Computed values

| Compound | Symmetry | Case | Method | Remark | Result |
|---|---|---|---|---|---|
| monoclinic C8H12Br2O4 | P2_1/c | F replacing O (F_O), 4e site (0.45, 0.14, 0.26) | r2SCAN+rVV10 with HSE06 band edges | - | trap level Et − Ev (+/0) 2.31 eV; trap depth Ec − Et (+/0) 3.37 eV; trap level Et − Ev (0/-) 3.68 eV; trap depth Ec − Et (0/-) 2.01 eV |
| monoclinic ordered ZnAl1.5Ga0.5Te4 | C2 | - | TASK | - | theoretical direct gap Eg,dir 2.523 eV |
| monoclinic Ba6SbP2Cl3 | C2/m | - | r2SCAN+rVV10 | - | E above hull 37 meV atom⁻¹; cohesive energy of the solid 4.23 eV atom⁻¹; ρ_calc 4.24 g/cm3; heat of formation with spin-orbit effects included -1.962 eV atom⁻¹ |
| orthorhombic BaGa2Te2S2 | Cccm | 300 K | r2SCAN+rVV10 | - | median vg (heat carriers, lowest-κ direction) 1.2 km s⁻¹; median relaxation time of heat-carrying phonons along the lowest-κ direction 11 ps |
| tetragonal TaW7 (001) surface | P4/mmm | top layer 2 W, then 2 W and 2 W | r²SCAN | - | work function Φ 4.08 eV |
| tetragonal ordered TiFeRhIn0.5Ga0.5 | P-4m2 | - | r²SCAN | - | elastic constant C11 269 GPa; elastic constant C12 68.0 GPa; elastic constant C13 136 GPa; elastic constant C33 221 GPa; elastic constant C44 91.1 GPa; elastic constant C66 35.4 GPa |
| triclinic Li2V3O6 | P1 | - | r2SCAN+U | - | conduction-band effective mass at 5° from [111] 17 m_e; me* at 17° from a 42 m_e |
| monoclinic BaNd2Ir2H12Te | P2_1/m | Ca replacing Nd (Ca_Nd) | r2SCAN, against HSE06's band edges | 4f levels left out | donor ionization energy 1.91 eV; depth ΔE of the deepest defect level from the closer of Ec and Ev 0.36 eV; dopant acceptor level above the VBM 0.36 eV |
| P63/mmc Ti3AlC2(0001) on Pna21 ZnGeN2(120), fit 2 | - | - | r2SCAN+rVV10 | - | shortest interatomic distance across the interface 1.95 Å; interface dipole 0.600 eV |
| triclinic C7H5Br2NO2 | P-1 | uniaxial strain ∥ [010]: +1% | r2SCAN+rVV10 | - | theoretical direct gap Eg,dir 2.949 eV |
| monoclinic MoPt2Ni2 | C2/m | - | HSE | - | volume 13.2 A^3/atom |
| rankinite (tricalcium disilicate) | - | - | r²SCAN | - | r²SCAN fraction of the positive part of CTE(300 K) compensated by modes with γi < 0 0.00 %; mean linear thermal expansion coefficient at 300 K within the full quasi-harmonic approximation (r2SCAN) 11.4 ppm/°C; Eα² at 300 K (Young's modulus E, mean linear CTE α from r2SCAN) 14.3 J/(m³ K²) |